## rhombohedral ScBr3 [R-3], temperature: 600 K
r2SCAN+rVV10 results
κ_ph ∥ a: 1.2 W m⁻¹ K⁻¹
b-direction phonon thermal conductivity k_ph: 1.2 W m⁻¹ K⁻¹
c-axis lattice thermal conductivity: 0.36 W m⁻¹ K⁻¹

## L10 MnPd [P4/mmm], at 600 K
r²SCAN results
remark: metallic, and in good metals electrons carry most of the heat; by PBEsol, their part is 61 W/(m K) at 300 K; the lattice part leaves out scattering by electrons, so may be too high
lattice contribution to the thermal conductivity: 6.0 W m⁻¹ K⁻¹
phonon thermal conductivity of the isotopically pure crystal: 6.1 W m⁻¹ K⁻¹
lattice thermal conductivity at a grain size of 100 nm: 5.0 W m⁻¹ K⁻¹
lattice heat diffusivity: 2.1 mm²/s
isochoric volumetric heat capacity: 2.78 MJ/(m³ K)
heat-capacity-weighted anharmonic linewidth (% of frequency): 1.8

## tetragonal Fe2Ba3O5Te [P4/mmm], temperature: 300 K
r²SCAN results
κ_ph ∥ a: 3.0 W m⁻¹ K⁻¹
b-direction phonon thermal conductivity k_ph: 3.0 W m⁻¹ K⁻¹
c-axis lattice thermal conductivity: 1.9 W m⁻¹ K⁻¹

## orthorhombic AlSc3O6 [Cmc2_1], temperature: 300 K
r²SCAN results
lattice contribution to the thermal conductivity: 4.6 W m⁻¹ K⁻¹
phonon thermal conductivity of the isotopically pure crystal: 4.6 W m⁻¹ K⁻¹
lattice thermal conductivity at a grain size of 100 nm: 3.7 W m⁻¹ K⁻¹
lattice heat diffusivity: 1.7 mm²/s
isochoric volumetric heat capacity: 2.77 MJ/(m³ K)
heat-capacity-weighted anharmonic linewidth (% of frequency): 2.3

## monoclinic BaCrAs2O8 [C2/m], temperature: 600 K
r2SCAN+U results
lattice contribution to the thermal conductivity: 1.5 W m⁻¹ K⁻¹
phonon thermal conductivity of the isotopically pure crystal: 1.5 W m⁻¹ K⁻¹
lattice thermal conductivity at a grain size of 100 nm: 1.4 W m⁻¹ K⁻¹
lattice heat diffusivity: 0.57 mm²/s
isochoric volumetric heat capacity: 2.66 MJ/(m³ K)
heat-capacity-weighted anharmonic linewidth (% of frequency): 7.4

## monoclinic W2InLiO8 [C2/c], temperature: 600 K
r²SCAN results
lattice contribution to the thermal conductivity: 2.1 W m⁻¹ K⁻¹
phonon thermal conductivity of the isotopically pure crystal: 2.1 W m⁻¹ K⁻¹
lattice thermal conductivity at a grain size of 100 nm: 1.9 W m⁻¹ K⁻¹
lattice heat diffusivity: 0.66 mm²/s
isochoric volumetric heat capacity: 3.27 MJ/(m³ K)
heat-capacity-weighted anharmonic linewidth (% of frequency): 6.0

## Ba7Sn(BO3)6 [R-3], at 300 K
r²SCAN results
lattice contribution to the thermal conductivity: 1.2 W m⁻¹ K⁻¹
phonon thermal conductivity of the isotopically pure crystal: 1.2 W m⁻¹ K⁻¹
lattice thermal conductivity at a grain size of 100 nm: 1.0 W m⁻¹ K⁻¹
lattice heat diffusivity: 0.62 mm²/s
isochoric volumetric heat capacity: 1.94 MJ/(m³ K)
heat-capacity-weighted anharmonic linewidth (% of frequency): 3.3

## Ba2ZnSc(BO3)3 [P-1], at 300 K
r²SCAN results
κ_ph ∥ a: 2.1 W m⁻¹ K⁻¹
b-direction phonon thermal conductivity k_ph: 2.4 W m⁻¹ K⁻¹
c-axis lattice thermal conductivity: 2.5 W m⁻¹ K⁻¹

## double perovskite IrCaSr2O6, temperature: 300 K
r²SCAN results
κ_ph ∥ a: 3.0 W m⁻¹ K⁻¹
b-direction phonon thermal conductivity k_ph: 2.8 W m⁻¹ K⁻¹
c-axis lattice thermal conductivity: 3.2 W m⁻¹ K⁻¹

## Rh2O3(II)-type In2O3, temperature: 600 K
r²SCAN results
κ_ph ∥ a: 5.6 W m⁻¹ K⁻¹
b-direction phonon thermal conductivity k_ph: 5.7 W m⁻¹ K⁻¹
c-axis lattice thermal conductivity: 5.6 W m⁻¹ K⁻¹

## monoclinic GdO2 [C2/m], temperature: 600 K
r²SCAN results
κ_ph ∥ a: 6.1 W m⁻¹ K⁻¹
b-direction phonon thermal conductivity k_ph: 5.9 W m⁻¹ K⁻¹
c-axis lattice thermal conductivity: 4.8 W m⁻¹ K⁻¹

## monoclinic InBi2S4Cl [C2/m], temperature: 300 K
r2SCAN+rVV10 results
b-direction phonon thermal conductivity k_ph: 1.9 W m⁻¹ K⁻¹

## Zn3BeS4 [R3m], at 600 K
r²SCAN results
lattice contribution to the thermal conductivity: 7.9 W m⁻¹ K⁻¹
phonon thermal conductivity of the isotopically pure crystal: 8.1 W m⁻¹ K⁻¹
lattice thermal conductivity at a grain size of 100 nm: 4.8 W m⁻¹ K⁻¹
lattice heat diffusivity: 3.6 mm²/s
isochoric volumetric heat capacity: 2.18 MJ/(m³ K)
heat-capacity-weighted anharmonic linewidth (% of frequency): 2.8

## monoclinic Ca4SrP8 [C2/m], temperature: 300 K
r²SCAN results
κ_ph ∥ a: 4.3 W m⁻¹ K⁻¹
b-direction phonon thermal conductivity k_ph: 3.6 W m⁻¹ K⁻¹
c-axis lattice thermal conductivity: 5.1 W m⁻¹ K⁻¹

## rhombohedral RhLaCa3O6 [R-3c], temperature: 300 K
r²SCAN results
lattice contribution to the thermal conductivity: 2.1 W m⁻¹ K⁻¹
phonon thermal conductivity of the isotopically pure crystal: 2.1 W m⁻¹ K⁻¹
lattice thermal conductivity at a grain size of 100 nm: 1.9 W m⁻¹ K⁻¹
lattice heat diffusivity: 0.79 mm²/s
isochoric volumetric heat capacity: 2.61 MJ/(m³ K)
heat-capacity-weighted anharmonic linewidth (% of frequency): 3.9

## spinel CdDy2S4, temperature: 300 K
r2SCAN+rVV10 results
lattice contribution to the thermal conductivity: 5.5 W m⁻¹ K⁻¹
phonon thermal conductivity of the isotopically pure crystal: 5.6 W m⁻¹ K⁻¹
lattice thermal conductivity at a grain size of 100 nm: 2.5 W m⁻¹ K⁻¹
lattice heat diffusivity: 3.6 mm²/s
isochoric volumetric heat capacity: 1.54 MJ/(m³ K)
heat-capacity-weighted anharmonic linewidth (% of frequency): 1.8